First-principles data

We ran r2SCAN on Co10ZrSc (Pmmm, orthorhombic) and found that its N_3d(EF) of Sc in states/(eV·Sc atom) is 0.52, its N_4d(EF) of Zr in states/(eV·Zr atom) is 0.78 and its N_3d(EF) of Co in states/(eV·Co atom) is 0.76. When Pt3PdBa2 (R-3m, rhombohedral) is calculated with r2SCAN, the N_5d(EF) of Ba in states/(eV·Ba atom) is 0.20, the N_4d(EF) of Pd in states/(eV·Pd atom) is 0.14 and the N_5d(EF) of Pt in states/(eV·Pt atom) is 0.24. We ran r2SCAN on ZnAuMn4N2 (Amm2, orthorhombic) and found that its N_3d(EF) of Mn in states/(eV·Mn atom) is 0.26, its N_5d(EF) of Au in states/(eV·Au atom) is 0.083, its N_3d(EF) of Zn in states/(eV·Zn atom) is 0.007 and its N_2p(EF) of N in states/(eV·N atom) is 0.085. We ran r2SCAN on Sn2MoZr8 (Immm, orthorhombic) and found that its N_4d(EF) of Zr in states/(eV·Zr atom) is 1.07, its N_4d(EF) of Mo in states/(eV·Mo atom) is 0.39, its N_5s(EF) of Sn in states/(eV·Sn atom) is 0.024 and its N_5p(EF) of Sn in states/(eV·Sn atom) is 0.29. When Zr8Hf (I4/mmm, tetragonal) is calculated with r2SCAN, the N_5d(EF) of Hf in states/(eV·Hf atom) is 1.02 and the N_4d(EF) of Zr in states/(eV·Zr atom) is 1.24. We ran r²SCAN+rVV10 on Cu3P2S8 (P-3m1) and found that its N_3d(EF) of Cu in states/(eV·Cu atom) is 0.058, its N_3p(EF) of P in states/(eV·P atom) is 0.004 and its N_3p(EF) of S in states/(eV·S atom) is 0.037. We ran r2SCAN on AlRh3Y2 (R-3m, rhombohedral) and found that its N_4d(EF) of Y in states/(eV·Y atom) is 0.34, its N_4d(EF) of Rh in states/(eV·Rh atom) is 0.30 and its N_3p(EF) of Al in states/(eV·Al atom) is 0.34. When Al6Fe6Mg (Immm, orthorhombic) is calculated with r2SCAN, the N_3d(EF) of Fe in states/(eV·Fe atom) is 0.44 and the N_3p(EF) of Al in states/(eV·Al atom) is 0.18.